Computed values

## SrCaCe2As4 (space group P2/m)
r2SCAN+rVV10 results
V_zz(Sr): -1.58 ×10²¹ V/m²
η_Q(Sr): 0.11
abs(C_Q) for Sr: 11.6 MHz
highest zero-field quadrupole resonance frequency of the Sr nuclei: 1.94 MHz
V_zz(Ca): -0.52 ×10²¹ V/m²
η_Q(Ca): 0.10

## C12H12CdCl2N2O2 (space group P-1)
r2SCAN+rVV10 results
V_zz(N): -4.92 ×10²¹ V/m²
η_Q(N): 0.88
abs(C_Q) for N: 2.43 MHz
highest zero-field quadrupole resonance frequency of the N nuclei: 2.36 MHz
V_zz(Cd): 2.64 ×10²¹ V/m²
η_Q(Cd): 0.75

## intermetallic Mg2AuSn (space group P4/mmm)
DFT (r2SCAN) results
V_zz(Mg): 0.48 ×10²¹ V/m²
η_Q(Mg): 0.00
abs(C_Q) for Mg: 2.29 MHz
highest zero-field quadrupole resonance frequency of the Mg nuclei: 0.686 MHz
V_zz(Sn): -5.88 ×10²¹ V/m²
η_Q(Sn): 0.00

## calcium ruthenium oxide Ca2Ru2O7 (space group Fd-3m)
DFT (r2SCAN) results
V_zz(Ca): -9.32 ×10²¹ V/m²
η_Q(Ca): 0.03
abs(C_Q) for Ca: 9.19 MHz
highest zero-field quadrupole resonance frequency of the Ca nuclei: 1.97 MHz
V_zz(Ru): 1.37 ×10²¹ V/m²
η_Q(Ru): 0.53

## PbAl2Si2O8 (space group C2/c)
DFT (r2SCAN) results
V_zz(Pb): -11.6 ×10²¹ V/m²
η_Q(Pb): 0.79

## LuSeBr (space group Pmmn)
r2SCAN+rVV10 results
V_zz(Lu): 3.39 ×10²¹ V/m²
η_Q(Lu): 0.76
abs(C_Q) for Lu: 286 MHz
highest zero-field quadrupole resonance frequency of the Lu nuclei: 57.6 MHz
V_zz(Se): 2.85 ×10²¹ V/m²
η_Q(Se): 0.16

## Hf7As2P2 (space group Imm2)
DFT (r2SCAN) results
V_zz(P): 2.79 ×10²¹ V/m²
η_Q(P): 0.95

## Sc2CoPdC (space group P4/mmm)
DFT (r2SCAN) results
V_zz(C): -2.26 ×10²¹ V/m²
η_Q(C): 0.00